First-principles data

Task: estimate the r2SCAN+SOC result for FeN3Sr [#63].
Answer: magnetocrystalline anisotropy constant 0.34 MJ/m³ and magnetic anisotropy energy (MAE) 0.15 meV per magnetic atom